formula	symmetry	theory	Rh–Sn nearest-neighbor distance [Å]	Sc–Pt nearest-neighbor distance [Å]	Sc–Rh nearest-neighbor distance [Å]
Sc-Rh-Pt-Sn compound ScRhPtSn	F-43m, no. 216	r²SCAN	2.81	2.81	2.81